DFT results

Calculations on YCuIn4 (Cmcm) with r²SCAN yield an Y 4d partial density of states at the Fermi level per eV per Y atom of 0.66, a Cu 3d partial density of states at the Fermi level per eV per Cu atom of 0.082, an In 5s partial density of states at the Fermi level per eV per In atom of 0.099 and an In 5p partial density of states at the Fermi level per eV per In atom of 0.22.